{"compound": "orthorhombic NbBeSi", "space_group": "Pnma", "method": "DFT-r2SCAN", "interband ε2 (0.5 eV)": 49, "interband ε2 (0.75 eV)": 41, "interband ε2 (1 eV)": 45, "interband ε2 (1.25 eV)": 33, "interband ε2 (1.5 eV)": 26, "interband ε2 (2 eV)": 20}
{"compound": "cubic W₄Ni₂C", "space_group": "Fd3̄m", "method": "DFT-r2SCAN", "interband ε2 (0.5 eV)": 55, "interband ε2 (0.75 eV)": 46, "interband ε2 (1 eV)": 41, "interband ε2 (1.25 eV)": 34, "interband ε2 (1.5 eV)": 32, "interband ε2 (2 eV)": 28}
{"compound": "orthorhombic SrLaPd₂", "space_group": "Amm2", "method": "DFT-r2SCAN", "interband ε2 (3 eV)": 11, "interband ε2 (5 eV)": 5.3}
{"compound": "PtCu2Al6", "space_group": "Immm", "method": "DFT-r2SCAN", "interband ε2 (0.5 eV)": 75, "interband ε2 (0.75 eV)": 33, "interband ε2 (1 eV)": 14, "interband ε2 (1.25 eV)": 7.8, "interband ε2 (1.5 eV)": 5.0, "interband ε2 (2 eV)": 3.2}
{"compound": "monoclinic MgGa₆Al₅", "space_group": "C2/m", "method": "DFT-r2SCAN", "interband ε2 (0.5 eV)": 219, "interband ε2 (0.75 eV)": 104, "interband ε2 (1 eV)": 82, "interband ε2 (1.25 eV)": 67, "interband ε2 (1.5 eV)": 41, "interband ε2 (2 eV)": 18}
{"compound": "orthorhombic LaMg₅Ga₂", "space_group": "Immm", "method": "DFT-r2SCAN", "interband ε2 (0.5 eV)": 45, "interband ε2 (0.75 eV)": 30, "interband ε2 (1 eV)": 35, "interband ε2 (1.25 eV)": 40, "interband ε2 (1.5 eV)": 38, "interband ε2 (2 eV)": 25}
{"compound": "tetragonal Ba₂La₂Sb₂O", "space_group": "I4/mmm", "method": "r2SCAN+rVV10", "interband ε2 (0.5 eV)": 21, "interband ε2 (0.75 eV)": 12, "interband ε2 (1 eV)": 5.6, "interband ε2 (1.25 eV)": 4.0, "interband ε2 (1.5 eV)": 5.5, "interband ε2 (2 eV)": 4.4}
{"compound": "tetragonal La₂FePtN", "space_group": "P4/mmm", "method": "DFT-r2SCAN", "interband ε2 (0.5 eV)": 30, "interband ε2 (0.75 eV)": 27, "interband ε2 (1 eV)": 22, "interband ε2 (1.25 eV)": 18, "interband ε2 (1.5 eV)": 14, "interband ε2 (2 eV)": 14}
{"compound": "tetragonal Pd₇SnSe₂", "space_group": "I4/mmm", "method": "DFT-r2SCAN", "interband ε2 (0.5 eV)": 60, "interband ε2 (0.75 eV)": 46, "interband ε2 (1 eV)": 40, "interband ε2 (1.25 eV)": 30, "interband ε2 (1.5 eV)": 23, "interband ε2 (2 eV)": 14}
{"compound": "orthorhombic Pt₆Cu₅Ge", "space_group": "Cmmm", "method": "DFT-r2SCAN", "interband ε2 (3 eV)": 13, "interband ε2 (5 eV)": 6.1}
{"compound": "CuS2", "space_group": "Pnnm", "method": "DFT-r2SCAN", "interband ε2 (0.5 eV)": 14, "interband ε2 (0.75 eV)": 13, "interband ε2 (1 eV)": 8.4, "interband ε2 (1.25 eV)": 5.1, "interband ε2 (1.5 eV)": 3.9, "interband ε2 (2 eV)": 1.3}
{"compound": "tetragonal Sc₂GaAlC", "space_group": "P4/mmm", "method": "DFT-r2SCAN", "interband ε2 (0.5 eV)": 27, "interband ε2 (0.75 eV)": 32, "interband ε2 (1 eV)": 43, "interband ε2 (1.25 eV)": 33, "interband ε2 (1.5 eV)": 24, "interband ε2 (2 eV)": 21}
{"compound": "monoclinic ordered BaAu₃Ga₀.₅Al₀.₅", "space_group": "C2/m", "method": "DFT-r2SCAN", "interband ε2 (3 eV)": 7.0, "interband ε2 (5 eV)": 4.7}
{"compound": "monoclinic Sr₂AuZnN", "space_group": "P2₁/m", "method": "DFT-r2SCAN", "interband ε2 (0.5 eV)": 34, "interband ε2 (0.75 eV)": 29, "interband ε2 (1 eV)": 14, "interband ε2 (1.25 eV)": 7.5, "interband ε2 (1.5 eV)": 4.9, "interband ε2 (2 eV)": 4.5}
{"compound": "orthorhombic Ca₂Pt₆GeP", "space_group": "Pmmn", "method": "DFT-r2SCAN", "interband ε2 (3 eV)": 10, "interband ε2 (5 eV)": 5.4}
{"compound": "tetragonal Sc₃NiZn₂", "space_group": "P4/mmm", "method": "DFT-r2SCAN", "interband ε2 (3 eV)": 11, "interband ε2 (5 eV)": 8.0}
{"compound": "Mg2Zn3Al", "space_group": "R-3m", "method": "DFT-r2SCAN", "interband ε2 (3 eV)": 9.5, "interband ε2 (5 eV)": 1.9}
{"compound": "orthorhombic ScPtIn₂", "space_group": "Cmcm", "method": "DFT-r2SCAN", "interband ε2 (0.5 eV)": 36, "interband ε2 (0.75 eV)": 23, "interband ε2 (1 eV)": 34, "interband ε2 (1.25 eV)": 36, "interband ε2 (1.5 eV)": 27, "interband ε2 (2 eV)": 19}
{"compound": "orthorhombic Mg₃IrGa", "space_group": "Pmmn", "method": "DFT-r2SCAN", "interband ε2 (0.5 eV)": 41, "interband ε2 (0.75 eV)": 22, "interband ε2 (1 eV)": 12, "interband ε2 (1.25 eV)": 13, "interband ε2 (1.5 eV)": 18, "interband ε2 (2 eV)": 18}
{"compound": "Ba2TeSe3", "space_group": "Immm", "method": "r2SCAN+rVV10", "interband ε2 (3 eV)": 11, "interband ε2 (5 eV)": 5.2}
{"compound": "orthorhombic PdAgGa₄", "space_group": "Fddd", "method": "DFT-r2SCAN", "interband ε2 (3 eV)": 13, "interband ε2 (5 eV)": 4.8}
{"compound": "orthorhombic Zr₂AlSn₃", "space_group": "Amm2", "method": "DFT-r2SCAN", "interband ε2 (0.5 eV)": 41, "interband ε2 (0.75 eV)": 29, "interband ε2 (1 eV)": 27, "interband ε2 (1.25 eV)": 26, "interband ε2 (1.5 eV)": 24, "interband ε2 (2 eV)": 23}
{"compound": "Ca2Ag3InGa4", "space_group": "P-4m2", "method": "DFT-r2SCAN", "interband ε2 (0.5 eV)": 88, "interband ε2 (0.75 eV)": 42, "interband ε2 (1 eV)": 23, "interband ε2 (1.25 eV)": 16, "interband ε2 (1.5 eV)": 13, "interband ε2 (2 eV)": 9.6}
{"compound": "Na3AgIn2", "space_group": "Fd-3m", "method": "DFT-r2SCAN", "interband ε2 (0.5 eV)": 62, "interband ε2 (0.75 eV)": 44, "interband ε2 (1 eV)": 52, "interband ε2 (1.25 eV)": 29, "interband ε2 (1.5 eV)": 24, "interband ε2 (2 eV)": 12}
{"compound": "hexagonal TaNiCu", "space_group": "P6̄m2", "method": "DFT-r2SCAN", "interband ε2 (0.5 eV)": 35, "interband ε2 (0.75 eV)": 18, "interband ε2 (1 eV)": 17, "interband ε2 (1.25 eV)": 23, "interband ε2 (1.5 eV)": 24, "interband ε2 (2 eV)": 31}
{"compound": "rhombohedral Ta₂Cr₃Ge", "space_group": "R3̄m", "method": "DFT-r2SCAN", "interband ε2 (0.5 eV)": 72, "interband ε2 (0.75 eV)": 54, "interband ε2 (1 eV)": 46, "interband ε2 (1.25 eV)": 43, "interband ε2 (1.5 eV)": 38, "interband ε2 (2 eV)": 30}
{"compound": "monoclinic Pd₈CuBi₂", "space_group": "C2/m", "method": "DFT-r2SCAN", "interband ε2 (0.5 eV)": 95, "interband ε2 (0.75 eV)": 57, "interband ε2 (1 eV)": 39, "interband ε2 (1.25 eV)": 29, "interband ε2 (1.5 eV)": 22, "interband ε2 (2 eV)": 17}
{"compound": "monoclinic Y₆SnSi₂Te₃", "space_group": "C2/m", "method": "r2SCAN+rVV10", "interband ε2 (3 eV)": 9.1, "interband ε2 (5 eV)": 9.7}
{"compound": "hexagonal Mg₂Ga", "space_group": "P6̄2c", "method": "DFT-r2SCAN", "interband ε2 (3 eV)": 11, "interband ε2 (5 eV)": 2.0}
{"compound": "trigonal Sr₃Au₆Sn₂Si", "space_group": "P3̄m1", "method": "DFT-r2SCAN", "interband ε2 (3 eV)": 11, "interband ε2 (5 eV)": 3.9}
{"compound": "cubic TaCoRhGa", "space_group": "F4̄3m", "method": "DFT-r2SCAN", "interband ε2 (3 eV)": 20, "interband ε2 (5 eV)": 12}
{"compound": "orthorhombic La₃Zn₈In₃", "space_group": "Immm", "method": "DFT-r2SCAN", "interband ε2 (0.5 eV)": 77, "interband ε2 (0.75 eV)": 59, "interband ε2 (1 eV)": 45, "interband ε2 (1.25 eV)": 44, "interband ε2 (1.5 eV)": 31, "interband ε2 (2 eV)": 21}